Q: What does r2SCAN give for DyErNi3P3O (P4/nmm, #129) (remark: 4f moments left out)?
A: The magnetic moment per formula unit is 0.00 μB.

Q: What does LAK give for praseodymium phosphide (Fm-3m, #225) (remark: other calculations of this phase find no net moment)?
A: The magnetic moment per formula unit is 2.00 μB.

Q: What does r2SCAN give for ThMnAl2 (Cmcm, #63)?
A: The magnetic moment per formula unit is 0.00 μB.

Task: estimate the HSE06 result for ZnMoCl6 (R-3, #148) (remark: another spin order may be lower).
Answer: magnetic moment per formula unit 2.0 μB

Task: estimate the r2SCAN+rVV10 result for ytterbium(III) bromide (C2/m, #12).
Answer: magnetic moment per formula unit 0.00 μB

Task: estimate the PBEsol result for RhCo (P-3m1, #164).
Answer: magnetic moment per formula unit 0.00 μB

Q: What does r2SCAN give for ZrNiCu2Be2 (Cmmm, #65)?
A: The magnetic moment per formula unit is 0.44 μB.

Task: estimate the r2SCAN result for LuRe2BC (Cmcm).
Answer: magnetic moment per formula unit 0.00 μB

Q: What does r2SCAN+rVV10 give for NdPdBr (P-3m1, #164) (remark: 4f moments left out)?
A: The magnetic moment per formula unit is 0.00 μB.

Task: estimate the r2SCAN result for NbInSn (Ama2, #40).
Answer: magnetic moment per formula unit 0.00 μB

Q: What does r2SCAN+U give for Li2Al2VO5 (P-1, #2)?
A: The magnetic moment per formula unit is 0.00 μB.

Task: estimate the r2SCAN result for Ba2RhTaO6 (Fm-3m).
Answer: magnetic moment per formula unit 0.00 μB